Simulation summary

Q: What does r2SCAN+rVV10 shifted to the HSE06 gap give for Rb2LiLuBr6 in Fm-3m, #225?
A: The n∞ is 1.79, the ε∞ is 3.21, the real refractive index (589 nm) is 1.83, the νd is 33, the direct absorption edge (α = 1 μm⁻¹) is 5.73 eV and the theoretical absorption onset relative to the band gap is 0.17 eV.

Q: What does r2SCAN shifted to the HSE06 gap with spin–orbit coupling give for Tl2TeAt4 in I4/mmm, #139?
A: The n∞ is 3.15, the ε∞ is 9.92, the real refractive index (589 nm) is 3.96, the Δn (long-wavelength limit) is 0.964, the birefringence at a wavelength of 589 nm is 1.609 and the direct absorption edge (α = 1 μm⁻¹) is 1.42 eV.

Q: What does r2SCAN shifted to the HSE06 gap give for Rb3Ca2NpO6 in C2/m?
A: The n∞ is 1.81, the ε∞ is 3.26, the real refractive index (589 nm) is 1.84, the Δn (long-wavelength limit) is 0.049, the birefringence at a wavelength of 589 nm is 0.054 and the νd is 38.

Q: What does r2SCAN+rVV10 shifted to the HSE06 gap give for RbTl2YCl6 in R3?
A: The n∞ is 1.79, the ε∞ is 3.22, the real refractive index (589 nm) is 1.83, the Δn (long-wavelength limit) is 0.028, the birefringence at a wavelength of 589 nm is 0.031 and the νd is 29.

Task: estimate the r2SCAN+U shifted to the HSE06 gap result for La2MgMoO6 in P-1, #2.
Answer: n∞ 2.20, ε∞ 4.85, real refractive index (589 nm) 2.28, Δn (long-wavelength limit) 0.089, birefringence at a wavelength of 589 nm 0.109 and direct absorption edge (α = 1 μm⁻¹) 2.15 eV

Q: What does r2SCAN+rVV10 shifted to the HSE06 gap give for ordered Rb0.5Na0.5TlBr4 in I-4, #82?
A: The n∞ is 1.97, the ε∞ is 3.88, the real refractive index (589 nm) is 2.11, the Δn (long-wavelength limit) is 0.058, the birefringence at a wavelength of 589 nm is 0.080 and the direct absorption edge (α = 1 μm⁻¹) is 2.60 eV.

Task: estimate the r2SCAN+rVV10 shifted to the HSE06 gap result for ordered Rb2.5K0.5Bi in P-6m2, #187.
Answer: n∞ 2.82, ε∞ 7.94, real refractive index (589 nm) 2.30, Δn (long-wavelength limit) 0.237, birefringence at a wavelength of 589 nm 0.290 and direct absorption edge (α = 1 μm⁻¹) 0.58 eV

Q: What does r2SCAN shifted to the HSE06 gap with spin–orbit coupling give for Al2BiSb in I-42d?
A: The n∞ is 3.48, the ε∞ is 12.1, the real refractive index (589 nm) is 4.40, the Δn (long-wavelength limit) is 0.006, the birefringence at a wavelength of 589 nm is 0.049 and the direct absorption edge (α = 1 μm⁻¹) is 1.05 eV.